Simulation summary

| formula | symmetry | system | theory | remark | result |
|---|---|---|---|---|---|
| Zr₃PtNiMnAl₃ | P6̄ | - | HISS | - | calculated energy gap 0.0 eV |
| GeTiN₂O | I4mm | - | DFT-r2SCAN | - | hole effective mass (harmonic mean over directions) 0.633 m_0 |
| Y₄SbAsSe₂ | P2/m | - | r2SCAN+rVV10 | - | R at λ = 450 nm 30 %; R at λ = 550 nm 24 %; R at λ = 633 nm 20 %; R at λ = 650 nm 19 % |
| C₁₁H₂₀AuClN₂ | C2/c | - | r2SCAN+rVV10 | - | me* (4° from [101]) 12 m_0; electron effective mass along b 14 m_0; me* (5° from [101̄]) 16 m_0 |
| Al₇Se₁₀ | R32 | - | r2SCAN+rVV10 | - | number of electrons in occupied 3p states per Al atom 1.7; number of electrons in occupied 4p states per Se atom 4.6; occupied Se 4p band center relative to the valence band maximum -2.74 eV |
| β-Si3N4 | P63/m | Hf on Si's site next to a vacancy of Si | DFT-HSE06 | Hf_Si–v_Si(-4) may not be converged; Hf_Si–v_Si can rearrange into a lower defect; v_Si can rearrange into a lower defect | E_bind (Fermi level in the middle of the gap, positive means attraction) 1.68 eV |
| Ru7B3 | P63mc | (10-11) surface, ending in B over Ru and 4 Ru | DFT-r2SCAN | - | electron work function 4.8 eV |
| La₂AlSi₃ | Imm2 | - | DFT-r2SCAN | - | minimum Si–Si interatomic distance 2.35 Å; minimum aluminum–silicon bond distance d_min 2.43 Å; minimum lanthanum–silicon bond distance d_min 3.12 Å |
| La₂Au₂Ge₃ | Cmcm | - | DFT-r2SCAN | - | imaginary part of the dielectric constant due to interband transitions at 3 eV 16; imaginary part of the dielectric constant due to interband transitions at 5 eV 8.6 |
| Cu₂Cr₃SnS₈ | R3̄m | 119Sn Mössbauer spectroscopy | DFT-r2SCAN | - | tin isomer shift referenced to SnO₂ or CaSnO₃ 1.35 mm/s; tin quadrupole splitting Δ 0.06 mm/s; electric field gradient (EFG) Vzz at tin nuclei -0.76 ×10²¹ V/m²; η of the EFG at Sn 0.00 |
| K₂HfH₆ | P6̄2m | - | PET-MAD-S 1.6 (machine-learned potential) | - | bulk modulus B 41 GPa |
| ErBi₂O₄Br | P4/mmm | temperature: 600 K | DFT-r2SCAN | - | median heat-carrier speed in the least thermally conductive direction 1.4 km/s; median phonon lifetime (heat-carrying modes, minimum-κ direction) 18 ps |